DFT results

Task: estimate the r2SCAN+rVV10 result for C14H13CuN5O2 (P-1).
Answer: unit-cell volume 652.4 Å³, number of atoms in the cell 70 and volume per atom 9.320 Å³

Q: What does PBEsol give for CuPt-ordered InAlP2 (R3m)?
A: The unit-cell volume (hexagonal axes, 12 atoms) is 273.8 Å³ and the volume per atom is 22.81 Å³.

Task: estimate the r2SCAN+rVV10 result for Ni12Sb3As2 (P2/m).
Answer: unit-cell volume 437.6 Å³, number of atoms in the cell 34 and volume per atom 12.87 Å³

Task: estimate the r2SCAN+rVV10 result for Si3As4 (P-43m).
Answer: unit-cell volume (Z = 1) 149.5 Å³

Q: What does PBE+D3(BJ) give for Sb2GeO5 (Imm2)?
A: The unit-cell volume (Z = 2) is 254.9 Å³.

Task: estimate the r2SCAN result for Hg3S2Te (Imm2).
Answer: unit-cell volume 348.6 Å³ and number of formula units Z 2

Task: estimate the PBEsol result for LaLuScAg3 (I4/mmm).
Answer: unit-cell volume (24 atoms) 532.5 Å³

Task: estimate the LDA+SOC result for NbPdS2 (P-6m2).
Answer: unit-cell volume 67.29 Å³ and number of formula units Z 1

Task: estimate the PBE+D3(BJ) result for tungsten trisulphide (Pm-3m).
Answer: unit-cell volume (4 atoms) 100.5 Å³

Task: estimate the PBE+D3(BJ) result for InGa2Al2Sb5 (Imm2).
Answer: unit-cell volume 610.6 Å³, number of formula units Z 2 and volume per atom 30.53 Å³

Task: estimate the r2SCAN+rVV10 result for VO2(ClO2) (P1).
Answer: unit-cell volume (Z = 2) 157.4 Å³ and volume per atom 13.12 Å³

Task: estimate the r2SCAN+rVV10 result for Cu2GaCl6 (P-1).
Answer: unit-cell volume (Z = 2) 434.3 Å³